Simulation summary

compound & space group & theory & result \\
\hline
Pb$_{4}$MgTe$_{3}$Se$_{2}$ & I4mm & r²SCAN & volume of the conventional unit cell (Z = 2) 633.1 Å³ \\
TaNb$_{3}$ & P4/nmm & vdW-DF3-opt1 & volume of the conventional unit cell 141.0 Å³; number of formula units Z 2; volume per atom 17.62 Å³ \\
Y$_{5}$Ni$_{2}$ & C2/c & r²SCAN & volume of the conventional unit cell 718.5 Å³; number of formula units Z 4 \\
LaRhP & I4$_{1}$md & GGA-PBEsol & volume of the conventional unit cell 238.9 Å³; number of atoms in the cell 12; volume per atom 19.91 Å³ \\
In5HfN6 & C2/m & PET-OMat-S (machine-learned potential) & volume of the conventional unit cell 317.6 Å³; number of atoms in the cell 24; volume per atom 13.23 Å³ \\
Li$_{2}$MnAgP$_{2}$ & I$\bar{4}$2d & r²SCAN & volume of the conventional unit cell 393.4 Å³; number of atoms in the cell 24 \\
Hf2NbSn & P4/mmm & HSE & volume of the conventional unit cell (4 atoms) 83.20 Å³; volume per atom 20.80 Å³ \\
RbSnSb & P6$_{3}$mc & r2SCAN+rVV10 & volume of the conventional unit cell 229.0 Å³; number of atoms in the cell 6 \\
ZrPtIn & P-62m & MACE-MPA-0 (machine-learned potential) & volume of the conventional unit cell 179.2 Å³; number of formula units Z 3; volume per atom 19.91 Å³ \\
Ba$_{2}$PrSbO$_{6}$ & R$\bar{3}$ & r²SCAN & volume of the conventional unit cell (hexagonal axes, 30 atoms) 480.6 Å³ \\
Ti$_{2}$Mo$_{3}$WC$_{3}$ & P3m1 & HSE12s+SOC & volume of the conventional unit cell 110.0 Å³; number of atoms in the cell 9 \\
SrCaFe2As2F2 & P4mm & r²SCAN & volume of the conventional unit cell 139.1 Å³; number of formula units Z 1 \\
Zr2Al3 & P4/m & rSCAN & volume of the conventional unit cell (10 atoms) 185.2 Å³; volume per atom 18.52 Å³ \\
ZrTa$_{2}$NbB$_{4}$ & Pmm2 & PET-MAD-S 1.6 (machine-learned potential) & volume of the conventional unit cell (8 atoms) 94.39 Å³ \\
Pt$_{2}$SSe$_{2}$Te & P3m1 & PBE+D3(BJ) & volume of the conventional unit cell 121.9 Å³; number of atoms in the cell 6 \\
CuAu-I ordered InGaAs2 & P-4m2 & r2SCANh & volume of the conventional unit cell 101.2 Å³; number of atoms in the cell 4 \\
Al$_{4}$S$_{4}$TeSe & Imm2 & HSE & volume of the conventional unit cell (20 atoms) 504.8 Å³; volume per atom 25.24 Å³ \\
ordered AlAs$_{0.8}$Sb$_{0.2}$ & I$\bar{4}$ & GFN1-xTB (tight binding) & volume of the conventional unit cell 446.8 Å³; number of atoms in the cell 20 \\
Mo$_{2}$P$_{3}$ & Cmc2$_{1}$ & r²SCAN & volume of the conventional unit cell (20 atoms) 294.8 Å³ \\
PtPdS$_{4}$ & P2$_{1}$/c & rev-vdW-DF2 & volume of the conventional unit cell 234.8 Å³; number of formula units Z 2; volume per atom 19.57 Å³ \\
PbSrHf$_{2}$O$_{6}$ & P$\bar{6}$m2 & r²SCAN & volume of the conventional unit cell 153.6 Å³; number of atoms in the cell 10; volume per atom 15.36 Å³ \\
TiRh$_{2}$Cu & P4/mmm & r²SCAN & volume of the conventional unit cell 53.72 Å³; number of formula units Z 1 \\
hexagonal YSi$_{2}$ & - & SCAN & volume of the conventional unit cell (Z = 1) 56.94 Å³ \\
Zr5Sn3 & P63/mcm & r²SCAN & volume of the conventional unit cell (Z = 2) 364.5 Å³; volume per atom 22.78 Å³ \\